{"formula": "Bi2MoO6", "sg": "C2/m, No. 12", "lab value": "Bi2MoO6 (Pca21): band gap 2.7 eV (approximate value)", "xc": "G0W0@r²SCAN", "calculated band gap by G0W0 [eV]": 2.66}
{"formula": "Ba6BiAl(BO3)6", "sg": "R-3", "xc": "G0W0@r²SCAN", "calculated band gap by G0W0 [eV]": 5.93}
{"formula": "Ga2Te3", "sg": "Cc", "lab value": "Ga2Te3 (F-43m): band gap 1.1 eV (298 K)", "xc": "G0W0@r²SCAN", "calculated band gap by G0W0 [eV]": 1.46}